Computed values

At the r²SCAN level, Ag₃GaSr₂ (Pmm2, No. 25) shows a Vzz at the Ga nucleus of 9.02 ×10²¹ V/m², a η of the EFG at Ga of 0.11, a Ga quadrupolar coupling constant CQ (absolute value) of 37.3 MHz and a maximum gallium nuclear quadrupole resonance (NQR) frequency of 18.7 MHz.
At the r2SCAN+rVV10 level, C₁₀H₁₄ClMnN₅O₅ (P1̄, No. 2) shows a Vzz at the Mn nucleus of -1.93 ×10²¹ V/m², a η of the EFG at Mn of 0.67, a Mn quadrupolar coupling constant CQ (absolute value) of 15.4 MHz, a maximum manganese nuclear quadrupole resonance (NQR) frequency of 4.31 MHz, a Vzz at the Cl nucleus of 4.23 ×10²¹ V/m² and a η of the EFG at Cl of 0.33.
At the r²SCAN level, Ca₃ScSn₁₂ (P4/mmm, No. 123) shows a Vzz at the Sc nucleus of -0.72 ×10²¹ V/m², a η of the EFG at Sc of 0.00, a Sc quadrupolar coupling constant CQ (absolute value) of 3.83 MHz and a maximum scandium nuclear quadrupole resonance (NQR) frequency of 0.820 MHz.
At the r²SCAN level, In₂PbS₄ (Pnma, No. 62) shows a Vzz at the Pb nucleus of -8.13 ×10²¹ V/m² and a η of the EFG at Pb of 0.85.
According to r2SCAN+rVV10, CaCl₅RbSn (C2/c, No. 15) has a Vzz at the Rb nucleus of 3.30 ×10²¹ V/m², a η of the EFG at Rb of 0.58, a Rb quadrupolar coupling constant CQ (absolute value) of 10.6 MHz, a maximum rubidium nuclear quadrupole resonance (NQR) frequency of 5.61 MHz, a Vzz at the Ca nucleus of 1.64 ×10²¹ V/m² and a η of the EFG at Ca of 0.83.
At the r2SCAN+rVV10 level, La4BiTe3 (R-3m) shows a Vzz at the Bi nucleus of 3.07 ×10²¹ V/m², a η of the EFG at Bi of 0.00, a Bi quadrupolar coupling constant CQ (absolute value) of 31.4 MHz and a maximum bismuth nuclear quadrupole resonance (NQR) frequency of 5.23 MHz.
According to r²SCAN, LaMg₆Y₃ (P2₁/m, No. 11) has a Vzz at the La nucleus of 1.46 ×10²¹ V/m², a η of the EFG at La of 0.68, a La quadrupolar coupling constant CQ (absolute value) of 7.28 MHz and a maximum lanthanum nuclear quadrupole resonance (NQR) frequency of 1.48 MHz.
According to r²SCAN, MoRh₆W (P6̄m2, No. 187) has a Vzz at the W nucleus of -6.14 ×10²¹ V/m², a η of the EFG at W of 0.00, a Vzz at the Mo nucleus of -2.55 ×10²¹ V/m², a η of the EFG at Mo of 0.00, a Mo quadrupolar coupling constant CQ (absolute value) of 1.36 MHz and a maximum molybdenum nuclear quadrupole resonance (NQR) frequency of 0.407 MHz.
According to r²SCAN, Ga₃IrSi₂Y₃ (P6̄2m, No. 189) has a Vzz at the Si nucleus of -4.06 ×10²¹ V/m² and a η of the EFG at Si of 0.00.
At the r²SCAN level, Mn₂P₂Y (I4/mmm, No. 139) shows a Vzz at the Y nucleus of 2.70 ×10²¹ V/m², a η of the EFG at Y of 0.77, a Vzz at the Mn nucleus of 3.67 ×10²¹ V/m², a η of the EFG at Mn of 0.00, a Mn quadrupolar coupling constant CQ (absolute value) of 29.3 MHz and a maximum manganese nuclear quadrupole resonance (NQR) frequency of 8.80 MHz.
At the r²SCAN level, Cu₂Ga₂Zn₇ (C2/m, No. 12) shows a Vzz at the Cu nucleus of -0.83 ×10²¹ V/m², a η of the EFG at Cu of 0.17, a Cu quadrupolar coupling constant CQ (absolute value) of 4.43 MHz, a maximum copper nuclear quadrupole resonance (NQR) frequency of 2.23 MHz, a Vzz at the Ga nucleus of -3.89 ×10²¹ V/m² and a η of the EFG at Ga of 0.91.
According to r²SCAN, FeMgPt₆ (P4/mmm, No. 123) has a Vzz at the Mg nucleus of 0.12 ×10²¹ V/m², a η of the EFG at Mg of 0.00, a Mg quadrupolar coupling constant CQ (absolute value) of 0.557 MHz, a maximum magnesium nuclear quadrupole resonance (NQR) frequency of 0.167 MHz, a Vzz at the Fe nucleus of 0.54 ×10²¹ V/m² and a η of the EFG at Fe of 0.00.
According to r²SCAN, AsBePSn (Cc, No. 9) has a Vzz at the As nucleus of -20.2 ×10²¹ V/m², a η of the EFG at As of 0.40, an As quadrupolar coupling constant CQ (absolute value) of 152 MHz, a maximum arsenic nuclear quadrupole resonance (NQR) frequency of 78.0 MHz, a Vzz at the P nucleus of -8.01 ×10²¹ V/m² and a η of the EFG at P of 0.53.
According to r²SCAN, AgAuIn₂ (Amm2, No. 38) has a Vzz at the Ag nucleus of 6.63 ×10²¹ V/m² and a η of the EFG at Ag of 0.05.
According to r2SCAN+rVV10, AsCsTe₃Zn (P2₁/m, No. 11) has a Vzz at the Cs nucleus of -5.27 ×10²¹ V/m², a η of the EFG at Cs of 0.80, a Cs quadrupolar coupling constant CQ (absolute value) of 0.437 MHz, a maximum cesium nuclear quadrupole resonance (NQR) frequency of 0.087 MHz, a Vzz at the Zn nucleus of -0.94 ×10²¹ V/m² and a η of the EFG at Zn of 0.45.
At the r2SCAN+U level, A-site-ordered perovskite strontium copper titanate shows a Vzz at the Sr nucleus of 0.00 ×10²¹ V/m², a Vzz at the Cu nucleus of -12.1 ×10²¹ V/m², a η of the EFG at Cu of 0.10, a Cu quadrupolar coupling constant CQ (absolute value) of 64.6 MHz, a maximum copper nuclear quadrupole resonance (NQR) frequency of 32.4 MHz and a Vzz at the Ti nucleus of -0.25 ×10²¹ V/m².
At the r²SCAN level, B₂CoRu₂ (P4/mbm, No. 127) shows a Vzz at the Co nucleus of -1.38 ×10²¹ V/m², a η of the EFG at Co of 0.00, a Co quadrupolar coupling constant CQ (absolute value) of 14.0 MHz, a maximum cobalt nuclear quadrupole resonance (NQR) frequency of 3.00 MHz, a Vzz at the Ru nucleus of -3.76 ×10²¹ V/m² and a η of the EFG at Ru of 0.28.
At the r²SCAN level, AgRaS₃Yb (C2/m, No. 12) shows a Vzz at the Ag nucleus of -3.58 ×10²¹ V/m², a η of the EFG at Ag of 0.47, a Vzz at the Ra nucleus of -8.65 ×10²¹ V/m² and a η of the EFG at Ra of 0.13.
At the r2SCAN+U level, Cu₂F₉PbTl₃ (C2, No. 5) shows a Vzz at the Pb nucleus of 12.3 ×10²¹ V/m², a η of the EFG at Pb of 0.77, a Vzz at the Cu nucleus of -21.4 ×10²¹ V/m², a η of the EFG at Cu of 0.38, a Cu quadrupolar coupling constant CQ (absolute value) of 114 MHz and a maximum copper nuclear quadrupole resonance (NQR) frequency of 58.2 MHz.
According to r2SCAN+rVV10, C₁₀H₂₄Cl₂GeP₂ (C2/c, No. 15) has a Vzz at the Ge nucleus of -15.0 ×10²¹ V/m², a η of the EFG at Ge of 0.98, a Ge quadrupolar coupling constant CQ (absolute value) of 71.3 MHz, a maximum germanium nuclear quadrupole resonance (NQR) frequency of 10.9 MHz, a Vzz at the P nucleus of -3.91 ×10²¹ V/m² and a η of the EFG at P of 0.32.
At the r²SCAN level, AuLa₂RhZn (P2₁/m, No. 11) shows a Vzz at the Rh nucleus of -16.8 ×10²¹ V/m², a η of the EFG at Rh of 0.40, a Vzz at the Zn nucleus of -5.42 ×10²¹ V/m², a η of the EFG at Zn of 0.20, a Zn quadrupolar coupling constant CQ (absolute value) of 16.0 MHz and a maximum zinc nuclear quadrupole resonance (NQR) frequency of 4.76 MHz.
At the r²SCAN level, Zr3CNS (P-3m1) shows a Vzz at the S nucleus of 3.46 ×10²¹ V/m², a η of the EFG at S of 0.00, a S quadrupolar coupling constant CQ (absolute value) of 5.80 MHz and a maximum sulfur nuclear quadrupole resonance (NQR) frequency of 2.90 MHz.
At the r2SCAN+rVV10 level, AlFrS₂ (C2/c, No. 15) shows a Vzz at the Fr nucleus of 13.7 ×10²¹ V/m², a η of the EFG at Fr of 0.06, a Vzz at the Al nucleus of -0.76 ×10²¹ V/m², a η of the EFG at Al of 0.25, an Al quadrupolar coupling constant CQ (absolute value) of 2.71 MHz and a maximum aluminum nuclear quadrupole resonance (NQR) frequency of 0.802 MHz.
According to r²SCAN, Ir₂PdY₃ (Cmmm, No. 65) has a Vzz at the Pd nucleus of -1.31 ×10²¹ V/m², a η of the EFG at Pd of 0.79, a Pd quadrupolar coupling constant CQ (absolute value) of 20.9 MHz and a maximum palladium nuclear quadrupole resonance (NQR) frequency of 5.71 MHz.